Calculated properties

Crystal; Symmetry; Functional; Result
monoclinic Hf₅C₅O₂; No. 12; MACE-MPA-0 (machine-learned potential); "cell volume 289.6 Å³; number of formula units Z 2; volume per atom 12.07 Å³"
cubic LiMgIrH₆; No. 216; r2SCAN; cell volume (36 atoms) 288.0 Å³
hexagonal Pd₃Zn; No. 187; optB86b-vdW; "cell volume 58.45 Å³; number of formula units Z 1; volume per atom 14.61 Å³"
tetragonal Y₂O₂Te; No. 139; HSE06; "cell volume 190.7 Å³; number of formula units Z 2"
orthorhombic Sn₆SiGe₃; No. 44; HSE06; "cell volume 592.9 Å³; number of formula units Z 2"
orthorhombic Hf₄Ru₃Co; No. 47; PET-OMat-S (machine-learned potential); "cell volume 134.2 Å³; number of atoms in the cell 8"
monoclinic CuPtSe₂; No. 12; r2SCAN+rVV10; "cell volume 317.6 Å³; number of formula units Z 4"
orthorhombic AuAlSeS; No. 24; r2SCAN; "cell volume 359.0 Å³; number of formula units Z 4"
orthorhombic W₂GeSi₃; No. 51; r2SCAN; "cell volume 165.8 Å³; number of formula units Z 2; volume per atom 13.82 Å³"
211 MAX phase Ta₂AlC; -; r2SCAN; "cell volume 114.0 Å³; number of formula units Z 2"
zinc-blende HgSe; -; PET-MAD-S 1.6+D3(BJ) (machine-learned potential); "cell volume 234.2 Å³; number of atoms in the cell 8; volume per atom 29.27 Å³"
rhombohedral Ba₂AgP; No. 160; r2SCAN; "cell volume (hexagonal axes) 461.7 Å³; number of atoms in the cell 12; volume per atom 38.48 Å³"